| Crystal | Space group | System | Method | Remark | Result |
|---|---|---|---|---|---|
| F6 Ge1 Li1 Rb1 | P312, trigonal | - | r²SCAN shifted to the HSE06 gap | - | static refractive index n(0) 1.37; electronic dielectric constant 1.88; refractive index n (λ = 589 nm) 1.37; long-wavelength birefringence 0.002; double refraction for 589 nm light 0.002; Abbe number (ν$_{d}$) 110 |
| Ca2Mg2Zn4As2Te3Se2 | R3m | - | r²SCAN+rVV10 | - | calculated band gap E$_{g}$ 1.00 eV |
| HfCrGa2 | Pnma | - | DFT (r2SCAN) | - | Ga 4p PDOS per atom integrated over occupied states 2.3; barycentre of the filled part of the Ga 4p band referenced to the Fermi energy -3.12 eV |
| marcasite LiO$_{2}$ | - | - | r²SCANh | - | calculated minimum direct energy gap 1.80 eV; D$_{calc}$ 2.39 g/cc; signed distance to the hull of all other phases (positive above) 52 meV/atom |
| Ba2 Cu2 S1 Te2 | C2/m, monoclinic | - | r²SCAN+rVV10 | - | Ba phonon band center 84 1/cm; Cu phonon band center 92 1/cm; Te phonon band center 99 1/cm; S phonon band center 221 1/cm |
| Ag1 Mg4 Zn3 | R$\bar{3}$m, rhombohedral | - | DFT (r2SCAN) | - | L* 94; CIELAB a* 2; b* coordinate in CIELAB colour space 3; CIELAB chroma 4 |
| Ta8Co | I4/mmm | -2% biaxial strain in the (001) plane | EAM (force field) | - | strain energy E$_{s}$ 7.138 meV/atom; average in-plane normal stress (+ tensile, − compressive) -3.277 GPa |
| MnPt3Zn4 | I4/mmm | - | DFT (r2SCAN) | - | D(E$_{F}$) with spin-orbit interaction 0.33 per eV per atom; cohesive energy E$_{c}$ including the spin-orbit interaction 3.55 eV/atom |
| Au1 Bi1 Ca1 Sr1 | F$\bar{4}$3m, cubic | - | DFT (r2SCAN) | - | lowest Γ-point phonon frequency excluding acoustic modes (imaginary reported as negative) 37.13 1/cm |
| Mg1 Te2 Zn1 | P$\bar{4}$m2, tetragonal | N on the Te site | r²SCAN+rVV10 with HSE06 band edges | further charges may be stable | unpaired-electron count n$_{unp}$ at a net charge of 0 1; unpaired-electron count n$_{unp}$ at a net charge of -1 0.00 |
| Al1 Nb3 O24 P6 | R3, rhombohedral | - | DFT (r2SCAN) | - | electronic dielectric constant 3.23; ionic dielectric constant 7.25; optical refractive index 1.80; birefringence Δn 0.039; R (below E$_{g}$) 0.081; electronic polarisability 47.9 Å³ per formula unit |
| Se1 Ta2 | P4/nmm, tetragonal | - | PBEsol with spin–orbit coupling | - | phonon energy at 50% accumulation of the 77 K electrical resistivity 12 meV |
| Pd7 Pu1 | Fm$\bar{3}$m, cubic | - | DFT (r2SCAN) | - | D$_{calc}$ 12.72 g/cc; cohesive energy 4.38 eV/atom; density of states at the Fermi level 0.64 per eV per atom |
| Al1 Hf3 Ru4 | R$\bar{3}$m, rhombohedral | W on the Hf site (14-fold site), site fraction 1/12 | DFT (PBEsol) | - | density of states within about 0.4 eV of the Fermi energy 0.300 states/eV per atom |
| Ni4Rh2Pt3 | C2/m | - | DFT (r2SCAN) | - | atomic volume 13.1 Å³ per atom |
| Mo1 Nb2 Sn1 | P4$_{2}$/mmc, tetragonal | - | DFT (r2SCAN) | - | ħω_p,a 2.3 eV; ħω_p,c 2.4 eV |